Simulation summary

ZnLiCsS2 (I-4m2) was studied in at 0 K, r2SCAN+rVV10, where its largest component of the clamped Pockels tensor equals 1.11 pm/V, its maximum n³r (clamped) equals 10.2 pm/V and its clamped (n³r/ε)_max with ε along the field equals 1.37 pm/V. LiNbO3-type SnZnO3 was studied in at 0 K, r2SCAN, where its largest component of the clamped Pockels tensor equals 2.23 pm/V, its clamped Pockels figure of merit n³r maximised over direction equals 20.3 pm/V and its maximum clamped n³r/ε (ε along the applied field) equals 1.05 pm/V. Within at 0 K, the Pockels tensor, Ti2CaSrO6 (Cmcm) is found to have a largest component of the clamped Pockels tensor of 0.00 pm/V, a maximum clamped n³r/ε (ε along the applied field) of 0.00 pm/V and a clamped Pockels figure of merit n³r maximised over direction of 0.0 pm/V.